Calculated properties

Task: estimate the r2SCAN meta-GGA result for CaFePdGe2 (I-4m2, #119).
Answer: logarithmic derivative of the magnetic moment with respect to volume 0.60 and inverse volume compressibility 90.3 GPa

Q: What does r2SCAN meta-GGA give for NbFe6Al6 (Immm, #71)?
A: The logarithmic derivative of the magnetic moment with respect to volume is 2.48.